La2Rh4ZnIn5 in Cmmm, No. 65 by PET-OMat-S (machine-learned potential) -> unit cell volume (Z = 2) 514.0 Å³, volume per atom 21.42 Å³
CaSe2 in C2/c, No. 15 by PBEsol -> volume of the unit cell 297.2 Å³, number of atoms in the cell 12, volume per atom 24.76 Å³
AgSc2CSn in P4/mmm, No. 123 by PBEsol -> unit cell volume 87.03 Å³, number of atoms in the cell 5
B4CN2 in I41/amd, No. 141 by PBEsol -> cell volume 177.2 Å³, number of atoms in the cell 28
ordered CuGa0.5Al0.5S1.5Se0.5 in P1, No. 1 by PBEsol -> unit-cell volume 151.2 Å³, number of atoms in the cell 8
NdGa2Sb in P4/mmm, No. 123 by PBEsol -> unit cell volume (Z = 1) 86.45 Å³
Al2Te3 in P-3m1, No. 164 by LDA -> unit cell volume 130.8 Å³, number of formula units Z 1, volume per atom 26.16 Å³
La2NiVO6 in P4/mmm by MACE-MPA-0 (machine-learned potential) -> conventional cell volume 120.8 Å³, number of formula units Z 1, volume per atom 12.08 Å³
ZnBeSiO4 in R3, No. 146 by r²SCAN -> volume of the unit cell (hexagonal axes, 126 atoms) 1314 Å³, volume per atom 10.43 Å³
rock salt KF by PBE -> unit cell volume 159.3 Å³, number of formula units Z 4, volume per atom 19.92 Å³
KS in P-6m2, No. 187 by r²SCAN -> conventional cell volume 122.6 Å³, number of atoms in the cell 4
V2H in I41/amd, No. 141 by r²SCAN -> unit cell volume (Z = 8) 227.9 Å³